Computed values

orthorhombic InAgO (Cmme) by PBE → unit cell volume 246.6 Å³, number of atoms in the cell 12